When rhombohedral Sc8As3PS3 [No. 166] is calculated with r²SCAN, the ε2 at 3 eV excluding the intraband (Drude) term is 9.1 and the ε2 at 5 eV excluding the intraband (Drude) term is 7.0.
We ran r²SCAN on ErPtGa [Pnma] and found that its ε2 at 3 eV excluding the intraband (Drude) term is 11 and its ε2 at 5 eV excluding the intraband (Drude) term is 7.4.
We ran r²SCAN on rock-salt mercuric selenide and found that its ε2 at 3 eV excluding the intraband (Drude) term is 26 and its ε2 at 5 eV excluding the intraband (Drude) term is 5.0.
When Sc4Pt3 [R-3] is calculated with r²SCAN, the ε2 at 0.5 eV excluding the intraband (Drude) term is 100, the ε2 at 0.75 eV excluding the intraband (Drude) term is 56, the ε2 at 1 eV excluding the intraband (Drude) term is 41, the ε2 at 1.25 eV excluding the intraband (Drude) term is 33, the ε2 at 1.5 eV excluding the intraband (Drude) term is 26 and the ε2 at 2 eV excluding the intraband (Drude) term is 12.
We ran r²SCAN on tetragonal La3RuPd2 intermetallic [No. 123] and found that its ε2 at 3 eV excluding the intraband (Drude) term is 13 and its ε2 at 5 eV excluding the intraband (Drude) term is 9.4.
When cubic Ba3SrAu4 intermetallic [No. 229] is calculated with r²SCAN, the ε2 at 0.5 eV excluding the intraband (Drude) term is 22, the ε2 at 0.75 eV excluding the intraband (Drude) term is 7.0, the ε2 at 1 eV excluding the intraband (Drude) term is 6.2, the ε2 at 1.25 eV excluding the intraband (Drude) term is 5.9, the ε2 at 1.5 eV excluding the intraband (Drude) term is 6.7 and the ε2 at 2 eV excluding the intraband (Drude) term is 6.2.
When cubic MgNiSn intermetallic [No. 216] is calculated with r²SCAN, the ε2 at 3 eV excluding the intraband (Drude) term is 7.2 and the ε2 at 5 eV excluding the intraband (Drude) term is 5.8.
We ran r²SCAN on tetragonal Sc5Pd2Bi intermetallic [No. 140] and found that its ε2 at 3 eV excluding the intraband (Drude) term is 12 and its ε2 at 5 eV excluding the intraband (Drude) term is 7.8.